Formula	Space group	Theory	Remark	Result
KGdPdO₃	C2/m, #12	r2SCAN	-	volume of the conventional unit cell (24 atoms) 361.9 Å³
ordered Ge₀.₂₅Si₀.₇₅O₂	P2/m, #10	PET-OMat-S (machine-learned potential)	-	volume of the unit cell (12 atoms) 101.4 Å³; volume per atom 8.453 Å³
LiZrNiIn	P4/nmm, #129	PBEsol	-	unit-cell volume 131.9 Å³; number of formula units Z 2; volume per atom 16.49 Å³
SiGe	Cm	GFN1-xTB (tight binding)	-	unit cell volume 383.5 Å³; number of formula units Z 8
FeCo₃PtNi₃	P4̄m2, #115	PET-OMat-S (machine-learned potential)	-	volume of the unit cell (Z = 1) 92.66 Å³
V₄SiSb₂	I4/mcm, #140	MACE-MPA-0 (machine-learned potential)	-	unit-cell volume (28 atoms) 454.5 Å³; volume per atom 16.23 Å³
CsAgThTe3	Cmcm	r2SCAN+rVV10	-	volume of the unit cell (Z = 4) 883.2 Å³; volume per atom 36.80 Å³
Be₃CdO₄	Pm, #6	PBEsol	-	unit cell volume (Z = 1) 75.76 Å³
NbCr₂SeS₅	Cm, #8	rev-vdW-DF2	-	unit-cell volume 326.6 Å³; number of formula units Z 2
YScInN3	Imm2	PET-OMat-S (machine-learned potential)	-	cell volume V (Z = 2) 157.6 Å³
NbMo2Rh	Ama2	PET-MAD-S 1.6 (machine-learned potential)	-	cell volume (Z = 4) 251.4 Å³
PbZnSSe	Pmm2, #25	PET-MAD-S 1.6 (machine-learned potential)	-	conventional cell volume 103.7 Å³; number of formula units Z 1
InAl5Sb6	R3	LDA	-	volume of the conventional unit cell (hexagonal axes, 36 atoms) 1049 Å³
HfZnGa₂	P4/mmm, #123	MS2	-	unit cell volume (Z = 1) 63.77 Å³
Bi₂O₃	P3̄m1, #164	r2SCAN+rVV10	-	unit-cell volume 75.70 Å³; number of formula units Z 1; volume per atom 15.14 Å³
CdZnSn2O6	R3	PET-OMAD-S (machine-learned potential)	-	cell volume V (hexagonal axes) 364.7 Å³; number of atoms in the cell 30
CdZn₃S₄	P3m1, #156	MACE-MPA-0 (machine-learned potential)	-	volume of the conventional unit cell 173.0 Å³; number of formula units Z 1
ZnCd₄S₄Te	I4̄, #82	MACE-MPA-0 (machine-learned potential)	-	unit-cell volume 531.2 Å³; number of formula units Z 2
Ni₂AuZn	P4/mmm, #123	HSE06	doubtful: the cell isn't fully relaxed	conventional cell volume (4 atoms) 54.69 Å³
Ni₂Ga₃	P3̄m1, #164	AM05	-	volume of the conventional unit cell 67.36 Å³; number of atoms in the cell 5
Na₂Hf₃Cl₈	R3m, #160	r2SCAN	-	unit cell volume (hexagonal axes, 39 atoms) 892.3 Å³
NaNiMn₂O₆	C2/m, #12	r2SCAN+U	-	conventional cell volume 238.6 Å³; number of atoms in the cell 20
WNb₄	P1̄, #2	r2SCAN	-	volume of the conventional unit cell 87.48 Å³; number of formula units Z 1
CsCu₂I₃	Cmcm, #63	PBEsol	-	volume of the unit cell 803.5 Å³; number of atoms in the cell 24; volume per atom 33.48 Å³
Mn10AlSi9N20	I-4	r2SCAN	-	unit cell volume 847.2 Å³; number of atoms in the cell 80
Y₂PdAl	Amm2, #38	r2SCAN	-	cell volume V (8 atoms) 189.9 Å³
InZnSiN3	Cc	MACE-MPA-0 (machine-learned potential)	-	cell volume (Z = 4) 291.6 Å³; volume per atom 12.15 Å³
ReB₄	P6₃/mmc, #194	HSEsol	-	unit cell volume 78.30 Å³; number of formula units Z 2
Be₃Ga	P6̄m2, #187	PBEsol	-	unit cell volume 43.95 Å³; number of atoms in the cell 4
NbMo₄	Fmmm, #69	PBEsol	doubtful: it relaxed to a cell whose proportions differ from the given one's by over 8%	cell volume V (Z = 4) 314.4 Å³
Mg4Ag3Tl	P4/mmm	r2SCAN	-	cell volume V 156.2 Å³; number of atoms in the cell 8
CsRbAgBi	Amm2, #38	PBEsol	-	cell volume V (16 atoms) 647.1 Å³